[MACE-MPA-0 (machine-learned potential)] V3Mn4Ga [Pmmm]: Voigt–Reuss–Hill shear modulus = 109.3 GPa, Hill-averaged Young's modulus = 279.6 GPa, Poisson's ratio (Hill) = 0.279, longitudinal sound velocity v_l (polycrystalline) = 6.881 km s⁻¹, polycrystalline shear wave velocity = 3.812 km s⁻¹, Debye temperature from elastic constants = 549.1 K